First-principles data

Sr2Mg2ZnAu3Ga4 (Cm) by SevenNet-l3i5 (machine-learned potential) → cell volume (24 atoms) 531.9 Å³
Cd3S2Se (P3m1) by PBEsol → cell volume V (12 atoms) 308.5 Å³, volume per atom 25.70 Å³
Cd2HgZn3Se3Te3 (P31m) by PBEsol → volume of the unit cell 337.7 Å³, number of formula units Z 1, volume per atom 28.14 Å³
TaCl5 (C2/m) by r2SCAN0 → unit cell volume 2080 Å³, number of formula units Z 12
Cd3Mg4O7 (Imm2) by PBEsol → unit-cell volume (Z = 2) 380.3 Å³, volume per atom 13.58 Å³
Co6Pd14Sb7 (R-3) by PBE → unit cell volume (hexagonal axes, Z = 3) 1296 Å³
Hf5Ir4Pd (P4/mmm) by optPBE-vdW → unit cell volume 177.9 Å³, number of formula units Z 1
orthorhombic lanthanum gallate by r2SCAN → unit cell volume (Z = 4) 236.4 Å³, volume per atom 11.82 Å³
NbI4Br (Pmmn) by r2SCAN+rVV10 → conventional cell volume 528.4 Å³, number of formula units Z 2, volume per atom 44.03 Å³
HfVGa (P4/nmm) by TM → volume of the unit cell (Z = 2) 99.06 Å³
Na3BaCa2Sb2Bi (Amm2) by HSE06 → unit cell volume 567.2 Å³, number of formula units Z 2, volume per atom 31.51 Å³
ScRhTe (P63mc) by r2SCAN → unit cell volume (Z = 2) 120.3 Å³
CdZn5STe5 (P3m1) by PBEsol → unit-cell volume 328.7 Å³, number of formula units Z 1
hexagonal Sc3In (P63/mmc) by optB86b-vdW → volume of the conventional unit cell 180.6 Å³, number of formula units Z 2
CdY2PbO6 (R3) by HSE06 → unit cell volume (hexagonal axes, Z = 3) 428.0 Å³, volume per atom 14.27 Å³
Th3P4-type Nd3Te4 by r2SCAN+rVV10 → unit cell volume (28 atoms) 857.6 Å³